DFT results

Compound	Space group	Functional	Result
S2 Sc3 Te2	#12	MACE-MPA-0 (machine-learned potential)	unit cell volume 336.4 Å³; number of formula units Z 2
Co1 Ta1 Ti1 W1	#216	HSE06	unit cell volume (Z = 4) 239.0 Å³; volume per atom 14.94 Å³
In3 P1 Sb2	#119	LDA	unit cell volume (12 atoms) 366.1 Å³
C$_{4}$H$_{12}$BN	#2	r2SCAN+rVV10	unit cell volume 258.1 Å³; number of formula units Z 2
3R-Lu$_{2}$CCl$_{2}$	-	r2SCAN+rVV10	unit cell volume (hexagonal axes) 300.3 Å³; number of formula units Z 3; volume per atom 20.02 Å³
Ag1 Ga1 Sc1	#63	HISS	unit cell volume 222.9 Å³; number of formula units Z 4
Cu1 Ni2 Sb1	#123	r²SCAN	unit cell volume 52.36 Å³; number of formula units Z 1
O6 Sr2 Ti1 Zr1	#99	MACE-MPA-0 (machine-learned potential)	unit cell volume 137.7 Å³; number of formula units Z 1; volume per atom 13.77 Å³
B6 Ce1	#221	PBE	unit cell volume (Z = 1) 69.79 Å³
Nb1 Se8 Zr3	#25	PBE+D3(BJ)	unit cell volume 282.2 Å³; number of atoms in the cell 12
BaSrBi	Imm2	PBEsol	unit cell volume (12 atoms) 487.9 Å³; volume per atom 40.66 Å³
Al1 Mg3 N4 Sc1	#15	r²SCAN	unit cell volume 838.8 Å³; number of formula units Z 8
tetragonal LaVO$_{4}$	-	PW91	unit cell volume 371.3 Å³; number of formula units Z 4; volume per atom 15.47 Å³
F6 Ti1 U1	#71	r2SCAN+U	unit cell volume 319.2 Å³; number of formula units Z 2
Fe4 Mn1 Ni1 Pt2	#6	MACE-MPA-0 (machine-learned potential)	unit cell volume (Z = 3) 312.5 Å³
Ca1 Co1 Ir1 Si2	#5	MACE-MPA-0 (machine-learned potential)	unit cell volume 480.2 Å³; number of atoms in the cell 30